DFT results

Fe2PtNi (C2/m) | DFT (PBEsol) (remark: another spin order may be lower) | total spin moment 6.50 μB/formula unit
RhCo4 (R-3m) | DFT (PBEsol) (remark: another spin order may be lower) | net moment m per formula unit 7.22 μ_B
La2Fe4AsPN2 (Amm2) | HSE06 hybrid DFT (remark: another spin order may be lower) | net moment m per formula unit 13.86 μ_B
MnCo2Rh6 (P-31m) | r2SCAN meta-GGA | magnetic moment 1.84 μB/formula unit
SrRu3Ga2 (P6/mmm) | r2SCAN meta-GGA | net magnetic moment 2.92 μB/formula unit
Al3IrO6 (R3) | r2SCAN meta-GGA | magnetic moment 0.00 μB/formula unit
KAgC2 (P4/mmm) | r2SCAN+rVV10 | magnetic moment 0.00 μB/formula unit
CoGaO3 (Cmcm) | r2SCAN meta-GGA | total magnetic moment 0.00 μB per formula unit
orthorhombic LiFeO2 (Pmmn) | r2SCAN meta-GGA | total spin moment 0.00 μB/formula unit
Mn2Zn3Sb4 (Pm) | r2SCAN+rVV10 (remark: the magnetic order is undecided) | total spin moment 7.62 μB per formula unit
L12 Fe3Al (Pm-3m) | DFT (PBEsol) | magnetic moment per formula unit 6.78 μB
KLiZnGeAs4 (I-4) | r2SCAN+rVV10 | total spin moment 0.00 μB/formula unit
Mg2TiNb8O16 (P2) | r2SCANh | net magnetic moment 0.00 μB/formula unit
Ba2N (R-3m) | vdW-DF3-opt2 | magnetic moment 0.00 μB per formula unit
fluorite-type YH2 | r2SCAN meta-GGA | net magnetic moment 0.00 μB/formula unit
CrVCN (R3m) | DFT (PBE) (remark: another spin order may be lower) | net moment per formula unit 1.66 μB
YMnW2O8 (P2/c) | r2SCANh | net magnetic moment 4.00 μB per formula unit
O3-NaScO2 | HSE06 hybrid DFT | magnetic moment 0.00 μB/formula unit
Sr3Fe2O4I2 (I4/mmm) | HSEsol (remark: another spin order may be lower) | magnetic moment 8.00 μB per formula unit
TiV2O4 (Fd-3m) | PBE0 | total spin moment 0.00 μB/formula unit
Tl3Mn2VF9 (P-3m1) | r2SCAN+U | total spin moment 3.0 μB per formula unit
cubic spinel CuRh2O4 | r2SCAN+U | magnetic moment 1.00 μB per formula unit
CrFe7Be15Si (R3m) | r2SCAN meta-GGA | net moment 16.77 μB/formula unit
RbFeRh2O6 (R-3) | r2SCAN+U (remark: the magnetic order is undecided) | net moment 3.0 μB/formula unit
Ca4PtGa3 (Pmm2) | r2SCAN meta-GGA | magnetic moment per formula unit 0.00 μB
Cd14GeTe16 (P1) | r2SCAN+rVV10 | magnetic moment per formula unit 0.00 μB
Y2CuO4 (Cmce) | r2SCAN meta-GGA | total magnetic moment per formula unit 0.00 μB
Li2ZnO2 (P-3m1) | r2SCAN meta-GGA | net magnetic moment 0.00 μB/formula unit
Y7Bi3O10Cl10 (Pm) | PBE0 | total spin moment per formula unit 0.00 μB
1T-VSe2 (P-3m1) | BLYP (remark: it relaxed far from the starting structure) | magnetic moment 1.05 μB/formula unit
rhombohedral perovskite LaGaO3 | r2SCAN+rVV10 | net magnetic moment 0.00 μB per formula unit
CaRuRh2B2 (Cmmm) | DFT (PBEsol) | total spin moment per formula unit 0.00 μB